orthorhombic AgPtSbS3 (P212121) by r2SCAN+SOC => r2SCAN gap with the coupling 0.99 eV
monoclinic Ca5MgTe6 (C2/m), Al_Mg center by r2SCAN+rVV10 with HSE06 band edges => unpaired electrons (charge +1) 0.00, unpaired electrons (charge 0) 1, unpaired electrons (charge -1) 0.00
orthorhombic Ba6GaSi2 (Immm) by DFT-r2SCAN => mean Bader basin volume (Ba) 37.8 Å³, mean Bader basin volume (Ga) 62.1 Å³, mean Bader basin volume (Si) 39.6 Å³
SrAl2Te4 (I422) by r2SCAN+rVV10 shifted to the HSE06 gap => refractive index at long wavelengths 2.60, electronic permittivity 6.77, refractive index at 589 nm 2.82, birefringence at long wavelengths 0.198, birefringence at 589 nm 0.259, onset of direct absorption at 1 per μm 3.10 eV
triclinic C21H14BrClN2 (P-1), V_Br center, μi fixed by the host's decomposition phases by r2SCAN+rVV10 with HSE06 band edges (remark: further charges may be stable) => formation energy with Fermi level at valence band top (charge 0) 1.17 eV, formation energy with Fermi level at valence band top (charge -1) 4.34 eV
monoclinic AlSiO3(OH) (P21/c) by DFT-r2SCAN => electron mass (at 8° from the normal to the ab plane) 0.40 m_e, electron mass (along b) 0.44 m_e, electron mass (at 8° from a) 0.45 m_e
monoclinic NaMoO3(IO3) (P21) by DFT-r2SCAN => electron density of states mass 3.0 m_e, effective density of conduction states at 300 K 1.3e+20 per cm³, distance to the next conduction band 0.72 eV, hole mass 1.9 m_e, hole density of states mass 3.0 m_e, effective density of valence states at 300 K 1.3e+20 per cm³
hexagonal Y3Sc3IrSi2 (P-62m) by DFT-r2SCAN => log moment slope with log volume 0.68, hydrostatic bulk modulus 85.4 GPa
Sr2Ni2Ir (Immm) by DFT-r2SCAN => elastic constant (C44) 27.8 GPa, elastic constant (C55) 17.5 GPa, elastic constant (C66) 49.7 GPa
orthorhombic LiCoMnO4 (Imma) by r2SCAN+U => electron density of states mass 3.0 m_e, effective density of conduction states at 300 K 1.3e+20 per cm³, distance to the next conduction band of its spin 0.00 eV, hole mass 2.8 m_e, hole density of states mass 2.8 m_e, effective density of valence states at 300 K 1.2e+20 per cm³
Ni3InTe2 (I4/mmm) by DFT-r2SCAN => states at the Fermi level per eV per atom of its element (Ni 3d) 0.52, states at the Fermi level per eV per atom of its element (In 5s) 0.096, states at the Fermi level per eV per atom of its element (In 5p) 0.23, states at the Fermi level per eV per atom of its element (Te 5s) 0.030, states at the Fermi level per eV per atom of its element (Te 5p) 0.35
rhombohedral Rb4CePm3S8 (R-3m) by r2SCAN+rVV10 => distance to the next valence band of its spin 1.96 eV, distance to the valence top of the other spin 1.94 eV
monoclinic ordered In0.75Al0.25P0.75As0.25 (Cm), keeping the In3AlP3Sb lattice by PET-OMat-S+D3(BJ) (machine-learned potential) => lowest optical phonon at the zone centre (negative if imaginary) 49.93 cm⁻¹
tetragonal CrRh5Ir2 (I4/mmm) by DFT-r2SCAN => absorption of a small sphere in water (400 to 700 nm) 7.3 μm²/μm³, absorption of a small sphere in water (700 to 1350 nm) 1.9 μm²/μm³
triclinic Rb2SrPuBr8 (P-1) by r2SCAN+U => formation energy -1.9 eV/atom
triclinic C14H8CuF4N4O4 (P-1) by r2SCAN+rVV10 => elastic constant (C45) -1.3 GPa, elastic constant (C46) 1.2 GPa, elastic constant (C56) -0.6 GPa
monoclinic Ce2Te7O17Br2 (P2/c) by r2SCAN+SOC => valence spin splitting 0.00 meV, valence spin splitting coefficient α 0.00 eV Å, conduction spin splitting 0.00 meV, conduction spin splitting coefficient α 0.00 eV Å
YIr2Ga2 (I4/mmm) by DFT-r2SCAN => states at Fermi level with spin-orbit coupling 0.60 per eV per atom
monoclinic Cu2ZnSiTeSe3 (Cm), p-type conduction by r2SCAN+SOC (remark: The undoped crystal's own electrons and holes change the coefficient by 10 μV/K or more up to 10¹⁸ per cm³ at 600 K and up to 10¹⁹ at 900 K, and the second set's often at heavier doping and lower temperature too. Those values, of which some even have their sign reversed, hang on the gap, and on giving electrons and holes the same relaxation time. r2SCAN usually makes a gap too narrow. HSE06 gives these bands a gap of 1.27 eV) => Seebeck coefficient at 600 K (doping 1e+18 per cm³) 597 μV/K, Seebeck coefficient at 600 K (doping 1e+19 per cm³) 412 μV/K, Seebeck coefficient at 600 K (doping 1e+20 per cm³) 239 μV/K, Seebeck coefficient at 600 K (doping 1e+21 per cm³) 123 μV/K
orthorhombic Mg2CdS3 (Fdd2) by DFT-r2SCAN => static dielectric constant 7
NaCaNdF6 (P3) by DFT-HSE06 (remark: 4f levels left out) => calculated least direct gap 9.80 eV, calculated band gap with spin-orbit coupling 9.77 eV
triclinic ordered CaZr0.5Ti0.5SiO5 (P-1), electrons as charge carriers by r2SCAN+SOC (remark: The electrons are so heavy that they may hop rather than move in bands, which the calculation assumes) => Seebeck coefficient at 900 K (doping 1e+18 per cm³) -792 μV/K, Seebeck coefficient at 900 K (doping 1e+19 per cm³) -594 μV/K, Seebeck coefficient at 900 K (doping 1e+20 per cm³) -395 μV/K, Seebeck coefficient at 900 K (doping 1e+21 per cm³) -191 μV/K
LiAlH4 (I41/a) by r2SCAN+rVV10 => energy above hull 35 meV/atom, cohesive energy 2.65 eV/atom, density 1.20 g/cm³ [experiment: LiAlH4 (P21/c): cohesive energy = 1472.7 kJ/mol (298.15 K, atomisation enthalpy at 298 K), density = 0.917 g/cm³ (relative density)]
tetragonal BaZnIn2Al (I-4m2) by DFT-r2SCAN => electrons per atom (filled shells, In 5p) 2.8, band centre from the Fermi level (filled shells, In 5p) -2.39 eV, electrons per atom (filled shells, Al 3p) 2.4, band centre from the Fermi level (filled shells, Al 3p) -2.97 eV